DFT results

formula & space group & method & volume of the unit cell [Å³] & number of atoms in the cell \\
\hline
monoclinic Co3Ge2 & C2/m & MACE-MPA-0 (machine-learned potential) & 129.0 & 10 \\